Calculations on Sr2TaO3N (Cmcm) with r²SCAN with spin–orbit coupling yield a undoped conductivity over relaxation time (a, 900 K) of 2.2e-07 ×10¹⁸ per Ω m s, a undoped conductivity over relaxation time (b, 900 K) of 0.0027 ×10¹⁸ per Ω m s and a undoped conductivity over relaxation time (c, 900 K) of 0.0053 ×10¹⁸ per Ω m s.
Calculations on BaZnPF (P4/nmm) with HSE06 with spin–orbit coupling yield a undoped conductivity over relaxation time (600 K) of 7.9e-05 ×10¹⁸ per Ω m s and a undoped conductivity over relaxation time (900 K) of 0.0066 ×10¹⁸ per Ω m s.
With HSE06 with spin–orbit coupling, we obtain for Ga2AlTe3 (C2/m) a undoped conductivity over relaxation time (900 K) of 8.1e-05 ×10¹⁸ per Ω m s.
With HSE06 with spin–orbit coupling, we obtain for Ag2CdSiO4 (I-4) a undoped conductivity over relaxation time (600 K) of 2.5e-05 ×10¹⁸ per Ω m s and a undoped conductivity over relaxation time (900 K) of 0.0025 ×10¹⁸ per Ω m s.
With HSE06, we obtain for ordered Sb2Se2.25S0.75 (P-1) a undoped conductivity over relaxation time (best conducting, 900 K) of 0.0031 ×10¹⁸ per Ω m s, a undoped conductivity over relaxation time (second, 900 K) of 0.00091 ×10¹⁸ per Ω m s and a undoped conductivity over relaxation time (third, 900 K) of 0.00025 ×10¹⁸ per Ω m s.
With HSE06 with spin–orbit coupling, we obtain for ordered Mg0.5Hg0.5Te (R3m) a undoped conductivity over relaxation time (600 K) of 0.0021 ×10¹⁸ per Ω m s and a undoped conductivity over relaxation time (900 K) of 0.043 ×10¹⁸ per Ω m s.
With r²SCAN with spin–orbit coupling, we obtain for BaPtO2 (Cmcm) (remark: The undoped crystal's own electrons and holes change the coefficient by 10 μV/K or more up to 10¹⁸ per cm³ at 900 K, and the second set's often at heavier doping and lower temperature too. Those values hang on the gap, and on giving electrons and holes the same relaxation time. r2SCAN usually makes a gap too narrow. HSE06 gives these bands a gap of 1.85 eV) a undoped conductivity over relaxation time (a, 600 K) of 0.00028 ×10¹⁸ per Ω m s, a undoped conductivity over relaxation time (a, 900 K) of 0.013 ×10¹⁸ per Ω m s, a undoped conductivity over relaxation time (b, 600 K) of 0.00013 ×10¹⁸ per Ω m s, a undoped conductivity over relaxation time (b, 900 K) of 0.0068 ×10¹⁸ per Ω m s, a undoped conductivity over relaxation time (c, 600 K) of 0.0011 ×10¹⁸ per Ω m s and a undoped conductivity over relaxation time (c, 900 K) of 0.051 ×10¹⁸ per Ω m s.
With HSE06 with spin–orbit coupling, we obtain for wurtzite boron arsenide (P63mc) a undoped conductivity over relaxation time (a, 900 K) of 0.00027 ×10¹⁸ per Ω m s and a undoped conductivity over relaxation time (c, 900 K) of 0.00010 ×10¹⁸ per Ω m s.
Calculations on Ag4HgGe2S7 (Cc) with HSE06 with spin–orbit coupling yield a undoped conductivity over relaxation time (900 K) of 0.00034 ×10¹⁸ per Ω m s.
Calculations on TiS5 (Cmcm) with r²SCAN with spin–orbit coupling (remark: The undoped crystal's own electrons and holes change the coefficient by 10 μV/K or more up to 10¹⁹ per cm³ at 300 K, up to 10¹⁹ at 600 K and up to 10²⁰ at 900 K, and the second set's often at heavier doping and lower temperature too. Those values, of which some even have their sign reversed, hang on the gap, and on giving electrons and holes the same relaxation time. r2SCAN usually makes a gap too narrow. HSE06 gives these bands a gap of 0.06 eV) yield a undoped conductivity over relaxation time (a, 300 K) of 6.9 ×10¹⁸ per Ω m s, a undoped conductivity over relaxation time (a, 600 K) of 19 ×10¹⁸ per Ω m s, a undoped conductivity over relaxation time (a, 900 K) of 30 ×10¹⁸ per Ω m s, a undoped conductivity over relaxation time (b, 300 K) of 0.10 ×10¹⁸ per Ω m s, a undoped conductivity over relaxation time (b, 600 K) of 0.13 ×10¹⁸ per Ω m s and a undoped conductivity over relaxation time (b, 900 K) of 0.22 ×10¹⁸ per Ω m s.
Calculations on cadmium indium selenide (CdIn2Se4) (I-42m) with r²SCAN with spin–orbit coupling yield a undoped conductivity over relaxation time (600 K) of 5.5e-05 ×10¹⁸ per Ω m s and a undoped conductivity over relaxation time (900 K) of 0.0045 ×10¹⁸ per Ω m s.
Calculations on β-indium monoselenide with HSE06 with spin–orbit coupling yield a undoped conductivity over relaxation time (600 K) of 3.3e-05 ×10¹⁸ per Ω m s and a undoped conductivity over relaxation time (900 K) of 0.0027 ×10¹⁸ per Ω m s.